Computed values

Within r2SCAN, triclinic CuMg₂(PO₄)₂ (space group P1̄) is found to have a rms displacement at 298 K (Cu, a) of 0.067 Å, a rms displacement at 298 K (Cu, b) of 0.077 Å, a rms displacement at 298 K (Cu, c) of 0.092 Å, a rms displacement at 298 K (Mg, a) of 0.088 Å, a rms displacement at 298 K (Mg, b) of 0.082 Å and a rms displacement at 298 K (Mg, c) of 0.076 Å.